With r2SCAN+rVV10, we obtain for CsKPdBr4 [Pmmm] a shear modulus of 7.3 GPa, a modulus of elasticity of 18.4 GPa, a Poisson's coefficient ν of 0.27, a D_calc of 3.86 g/cm^3, an inverse volume compressibility of 13.2 GPa and a universal anisotropy index A^U of 0.52.
Calculations on MgRh3O6 [P2/m] with r²SCAN yield a shear modulus of 74.7 GPa, a modulus of elasticity of 201 GPa, a Poisson's coefficient ν of 0.34, a D_calc of 6.54 g/cm^3, an inverse volume compressibility of 209 GPa and a universal anisotropy index A^U of 0.74.
In the lab, SrCaSiO4 (α'L, Pna21) shows a density of 3.946 g/cm³ (X-ray density). Calculations on SrCaSiO4 [P21/m] with r²SCAN yield a shear modulus of 32.9 GPa, a modulus of elasticity of 86.2 GPa, a Poisson's coefficient ν of 0.31, a D_calc of 3.74 g/cm^3, an inverse volume compressibility of 70.6 GPa and a universal anisotropy index A^U of 2.4.
Calculations on CdPuO4 [C2/m] with r²SCAN yield a shear modulus of 33 GPa and a modulus of elasticity of 91 GPa.
With r²SCAN, we obtain for La3Ir2Cu2Si4 [Immm] a shear modulus of 72.4 GPa, a modulus of elasticity of 181 GPa, a Poisson's coefficient ν of 0.25, a D_calc of 8.09 g/cm^3, an inverse volume compressibility of 120 GPa and a universal anisotropy index A^U of 0.11.
Calculations on RbCdAsTe3 [Pmn21] with r²SCAN yield a shear modulus of 7 GPa and a modulus of elasticity of 17 GPa.
Calculations on C2H3BF4LiN [P21/c] with r2SCAN+rVV10 yield a shear modulus of 6.9 GPa, a modulus of elasticity of 17.4 GPa, a Poisson's coefficient ν of 0.27, a D_calc of 1.73 g/cm^3, an inverse volume compressibility of 12.4 GPa and a universal anisotropy index A^U of 0.88.
Calculations on Mo2NiB2 [Immm] with r²SCAN yield a shear modulus of 196 GPa and a modulus of elasticity of 486 GPa.
Calculations on full-Heusler Co2FeAl with r²SCAN yield a shear modulus of 120 GPa and a modulus of elasticity of 302 GPa.
Calculations on Y5Ge2O12 [C2/m] with r²SCAN yield a shear modulus of 75 GPa and a modulus of elasticity of 196 GPa.
As measured, Bi3Ni18AsS16 (I4/mmm) has a density of 6.35 g/cm³ (arsenohauchecornite, tetragonal, directly measured, natural mineral). Calculations on Bi3Ni18AsS16 [I4/mmm] with r²SCAN yield a shear modulus of 52.5 GPa, a modulus of elasticity of 138 GPa, a Poisson's coefficient ν of 0.32, a D_calc of 6.73 g/cm^3, an inverse volume compressibility of 127 GPa and a universal anisotropy index A^U of 0.20.
In experiments on Pb2SiS4 (P21/c), the density is 5.51 g/cm³ (monoclinic, calculated from X-ray cell). With r²SCAN, we obtain for Pb2SiS4 [P21/c] a shear modulus of 11.6 GPa, a modulus of elasticity of 29.0 GPa, a Poisson's coefficient ν of 0.25, a D_calc of 5.24 g/cm^3, an inverse volume compressibility of 18.9 GPa and a universal anisotropy index A^U of 1.3.
Calculations on La6PSe2S3 [C2/m] with r2SCAN+rVV10 yield a shear modulus of 43.1 GPa, a modulus of elasticity of 110 GPa, a Poisson's coefficient ν of 0.28, a D_calc of 5.83 g/cm^3, an inverse volume compressibility of 81.6 GPa and a universal anisotropy index A^U of 2.0.
Calculations on PrAg2In [Fm-3m] with r²SCAN yield a shear modulus of 23.1 GPa, a modulus of elasticity of 63.1 GPa, a Poisson's coefficient ν of 0.36, a D_calc of 8.66 g/cm^3, an inverse volume compressibility of 77.1 GPa and a universal anisotropy index A^U of 0.41.
With r²SCAN, we obtain for Nd4PdO7 [P-1] a shear modulus of 58.5 GPa, a modulus of elasticity of 154 GPa, a Poisson's coefficient ν of 0.32, a D_calc of 7.32 g/cm^3, an inverse volume compressibility of 136 GPa and a universal anisotropy index A^U of 0.53.
With r²SCAN, we obtain for CaSc2Ru [P4/mmm] a shear modulus of 30.2 GPa, a modulus of elasticity of 77.2 GPa, a Poisson's coefficient ν of 0.28, a D_calc of 3.98 g/cm^3, an inverse volume compressibility of 55.7 GPa and a universal anisotropy index A^U of 1.3.
Measurements on PbAl2S4 (tetragonal) find a density of 4.17 g/cm³ (directly measured, not X-ray). With r²SCAN, we obtain for PbAl2S4 [Cccm] a shear modulus of 23.1 GPa, a modulus of elasticity of 58.2 GPa, a Poisson's coefficient ν of 0.26, a D_calc of 3.95 g/cm^3, an inverse volume compressibility of 38.1 GPa and a universal anisotropy index A^U of 0.89.
Calculations on La2ZnNiO6 [R-3] with r2SCAN+U yield a shear modulus of 62 GPa and a modulus of elasticity of 166 GPa.
Measurements on HfGeSe (P4/nmm) find a density of 9.8 g/cm³ (tetragonal, X-ray density from lattice parameters). With r²SCAN, we obtain for HfGeSe [P4/nmm] a shear modulus of 79.3 GPa, a modulus of elasticity of 194 GPa, a Poisson's coefficient ν of 0.22, a D_calc of 9.71 g/cm^3, an inverse volume compressibility of 117 GPa and a universal anisotropy index A^U of 0.25.
With r²SCAN, we obtain for BaMnSi2S6 [C2/c] a shear modulus of 26.8 GPa, a modulus of elasticity of 68.2 GPa, a Poisson's coefficient ν of 0.27, a D_calc of 3.23 g/cm^3, an inverse volume compressibility of 49.7 GPa and a universal anisotropy index A^U of 0.07.
With r²SCAN, we obtain for MgPtSi [Pnma] a shear modulus of 36.5 GPa, a modulus of elasticity of 100 GPa, a Poisson's coefficient ν of 0.37, a D_calc of 8.57 g/cm^3, an inverse volume compressibility of 127 GPa and a universal anisotropy index A^U of 1.5.
Calculations on W2Pd3Pt [Pmm2] with r²SCAN yield a shear modulus of 124 GPa, a modulus of elasticity of 323 GPa, a Poisson's coefficient ν of 0.30, a D_calc of 16.4 g/cm^3, an inverse volume compressibility of 275 GPa and a universal anisotropy index A^U of 0.71.
Calculations on MgPd4Bi [C2/m] with r²SCAN yield a shear modulus of 27.2 GPa, a modulus of elasticity of 76.0 GPa, a Poisson's coefficient ν of 0.40, a D_calc of 10.8 g/cm^3, an inverse volume compressibility of 123 GPa and a universal anisotropy index A^U of 1.6.
With r²SCAN, we obtain for V2CuAu [P4mm] a shear modulus of 65.2 GPa, a modulus of elasticity of 170 GPa, a Poisson's coefficient ν of 0.30, a D_calc of 10.5 g/cm^3, an inverse volume compressibility of 144 GPa and a universal anisotropy index A^U of 0.77.
With r²SCAN, we obtain for TaNbAu [P21/m] a shear modulus of 65.4 GPa, a modulus of elasticity of 176 GPa, a Poisson's coefficient ν of 0.35, a D_calc of 14.8 g/cm^3, an inverse volume compressibility of 195 GPa and a universal anisotropy index A^U of 0.51.
Calculations on SiPN3 [P21] with r²SCAN yield a shear modulus of 117 GPa, a modulus of elasticity of 277 GPa, a Poisson's coefficient ν of 0.19, a D_calc of 3.00 g/cm^3, an inverse volume compressibility of 144 GPa and a universal anisotropy index A^U of 0.57.
With r2SCAN+U, we obtain for Mn15O16 [I41/amd] a shear modulus of 64 GPa and a modulus of elasticity of 169 GPa.
With r2SCAN+U, we obtain for NiSbO4 [I41md] a shear modulus of 89.9 GPa, a modulus of elasticity of 232 GPa, a Poisson's coefficient ν of 0.29, a D_calc of 6.37 g/cm^3, an inverse volume compressibility of 182 GPa and a universal anisotropy index A^U of 1.5.
Calculations on AgPF6 [R-3] with r²SCAN yield a shear modulus of 7.4 GPa, a modulus of elasticity of 19.7 GPa, a Poisson's coefficient ν of 0.33, a D_calc of 4.09 g/cm^3, an inverse volume compressibility of 19.8 GPa and a universal anisotropy index A^U of 8.2.
With r²SCAN, we obtain for CoIr4Ga5 [P4/mmm] a shear modulus of 83.4 GPa, a modulus of elasticity of 223 GPa, a Poisson's coefficient ν of 0.34, a D_calc of 14.5 g/cm^3, an inverse volume compressibility of 230 GPa and a universal anisotropy index A^U of 0.10.
Calculations on CaZn15Si8O40 [P1] with r²SCAN yield a shear modulus of 30 GPa and a modulus of elasticity of 81 GPa.
Calculations on LiTiVO4 [P43] with r2SCAN+U yield a shear modulus of 73 GPa and a modulus of elasticity of 185 GPa.